DFT results

Ba3Sr13 (Amm2) by r²SCAN → stiffness coefficient c11 12.9 GPa, stiffness coefficient c12 9.7 GPa, stiffness coefficient c13 9.1 GPa, stiffness coefficient c22 23.1 GPa, stiffness coefficient c23 0.0 GPa, stiffness coefficient c33 23.8 GPa
Ta₃Nb₂Fe (Cmmm, no. 65), AFM stacking of FM (001) layers by r²SCAN → near-Fermi-level density of states (DOS, window half-width ≈ 0.4 eV) 1.059 states/eV per atom, maximum spin magnetic moment on a single atom 1.858 Bohr magnetons, energy difference E − E(FM start) 63.01 meV per Fe atom
CaBe2Ge2-type LaNi₂As₂, (112) face, NiAs termination above La₂Ni₂As₂ by r²SCAN → surface energy γ 0.99 J/m²
Ba₂UZnO₆ (Fm3̄m, no. 225), +1.5% equibiaxial strain in (001) by r2SCAN+rVV10 → computed band gap Eg 1.87 eV
Cs₄Na₂Gd₂H₃F₉ (Pm3̄m, no. 221), (210) face by r²SCAN → surface energy γ 0.38 J/m²
PdCuSc₂ (Fm3̄m, no. 225), in the unit cell of PdCuAl₂ by LDA → lowest zone-center optical phonon frequency (negative if imaginary) 157.8 cm^-1
Fe₂P₂O₇ (P1̄, no. 2) by r2SCAN+U and HSE06 → low-frequency dielectric constant 9.7
orthorhombic BaCu₂Se₂ by HSE06+D3 → ΔEf -1.15 eV atom⁻¹
ZrGa₂Al₃ (C2/c, no. 15) by r²SCAN → orbital-resolved DOS at EF for Zr 4d (eV⁻¹ per Zr atom) 0.73, orbital-resolved DOS at EF for Ga 4s (eV⁻¹ per Ga atom) 0.066, orbital-resolved DOS at EF for Ga 4p (eV⁻¹ per Ga atom) 0.19, orbital-resolved DOS at EF for Al 3p (eV⁻¹ per Al atom) 0.18
VMn₅Ga₄ (P4/mmm, no. 123) by r²SCAN → logarithmic volume derivative of the magnetic moment 0.90, bulk modulus B 83.2 GPa
Zr₂CSn (R3̄m, no. 166) by MACE-MPA-0 (machine-learned potential) (remark: without LO-TO splitting) → highest-frequency Γ mode without LO–TO splitting 456 cm^-1
RbCe₂(PO₄)₃ (R3̄c, no. 167) by r²SCAN → P–O nearest-neighbor distance 1.54 Å, Ce–O nearest-neighbor distance 2.23 Å, Rb–O nearest-neighbor distance 3.00 Å
Ti₃Fe₂Al₃ (P6̄2m, no. 189) by r²SCAN → incompressibility 113 GPa
SnGe₄Se₄Te (R3m, no. 160) by SevenNet-l3i5 (machine-learned potential) → lowest zone-center optical phonon frequency (negative if imaginary) 28.05 cm^-1
YBiMoO6 (P-31c) by r²SCAN → Y-site Vzz 7.30 ×10²¹ V/m², asymmetry parameter η of the Y EFG tensor 0.00, Bi-site Vzz -1.86 ×10²¹ V/m², asymmetry parameter η of the Bi EFG tensor 0.00, Bi quadrupolar coupling magnitude 19.0 MHz, position of the highest-frequency peak in the bismuth NQR spectrum 3.17 MHz
RbAu2SbSe4 (I222) by r2SCAN+rVV10 → energy above the convex hull 63 meV per atom, cohesion energy 3.15 eV atom⁻¹, mass density 6.21 g/cm³, energy of formation including the spin-orbit interaction -0.378 eV atom⁻¹
BaHf(AsO₄)₂ (P3̄, no. 147) by r²SCAN → electron DOS effective mass 0.49 mₑ, conduction band effective density of states Nc at 300 K 8.7e+18 cm⁻³, energy of the next conduction band above the lowest one 0.89 eV, effective mass (holes) 4.7 mₑ, density-of-states mass md* for holes 6.9 mₑ, effective density of states in the valence band at 300 K 4.5e+20 cm⁻³
Ca2MnWO6 (P21/c) by r2SCAN+U (remark: without LO-TO splitting) → highest-frequency Γ mode without LO–TO splitting 799 cm^-1
Y₃CuGe₃ (C2/m, no. 12) by r²SCAN → average interband contribution to Im(ε) in the 800–2500 nm range 30
KPbMnCl₆ (C2/c, no. 15) by r2SCAN+U+rVV10 → potassium 3p occupation number per atom 6.0, occupied K 3p band center relative to the valence band maximum -11.74 eV, lead 6s occupation number per atom 2.0, occupied Pb 6s band center relative to the valence band maximum -5.82 eV, lead 6p occupation number per atom 1.2, manganese 3d occupation number per atom 5.0
Ti₂O(011̄1) on top of RuAs₂(010) by r2SCAN+rVV10 → minimum atom–atom distance between film and substrate 2.52 Å, interfacial dipole shift -1.33 eV
KIn(SO₄)₂ (C2/m, no. 12) by r²SCAN → S–O nearest-neighbor distance 1.44 Å, In–O nearest-neighbor distance 2.12 Å, K–O nearest-neighbor distance 2.83 Å
Cs₄GeSiS₆ (Cm, no. 8) by r2SCAN+rVV10 → energy above the convex hull 1 meV per atom, cohesion energy 3.80 eV atom⁻¹, mass density 3.47 g/cm³
CuSnIrS₄ (Imma, no. 74), (101) face, a half layer of Sn termination above Cu by r²SCAN → E_vac − EF 5.02 eV
YCr(BO₃)₂ (R3̄, no. 148) by r2SCAN+U (remark: without LO-TO splitting) → highest-frequency Γ mode without LO–TO splitting 1253 cm^-1
GeSiBr (P3̄m1, no. 164) by rev-vdW-DF2 → ΔEf -0.28 eV atom⁻¹
Sr₅Cd₃ (I4/mcm, no. 140) by r2SCANh → mass density 4.03 g/cm³, energy above the lowest-energy combination of other phases -5 meV per atom
C₁₂H₁₀Cl₂HgN₂O₄ (P1̄, no. 2) by HSE06+D3(BJ) → ΔEf -0.37 eV atom⁻¹
Ca₂Al₂Ge₃ (C2/m, no. 12) by r²SCAN → stiffness coefficient c46 -3.6 GPa
non-crystalline silicon-tellurium-selenium (5 at.% Si, 32 at.% Te and 63 at.% Se) by r2SCAN+rVV10 (remark: a learned potential made the glass) → harmonic lattice specific heat CV at 100 K 0.204 J/g·K, harmonic lattice specific heat CV at 150 K 0.233 J/g·K, harmonic lattice specific heat CV at 200 K 0.247 J/g·K, harmonic lattice specific heat CV at 250 K 0.254 J/g·K, harmonic lattice specific heat CV at 300 K 0.259 J/g·K, harmonic lattice specific heat CV at 400 K 0.264 J/g·K
SnS (I4/m, no. 87) by r2SCAN+rVV10 → Bader volume averaged over Sn sites 28.9 Å³, Bader volume averaged over S sites 29.3 Å³
Co₂ZnSn (I4/mmm, no. 139) by r²SCAN → computed band gap Eg 0.00 eV